Calculated properties

Within band alignment (HSE06, as a correction to r2SCAN+rVV10), a (001)-oriented lanthanum arsenate surface in I41/a is found to have a limiting carrier injection barrier from rutile TiO2 (HSE06) of -0.07 eV, an energy barrier for hole transfer from rutile-phase TiO2 calculated with HSE06 of -0.07 eV and a HSE06 conduction band offset at the most stable surface relative to rutile TiO2 of 3.01 eV.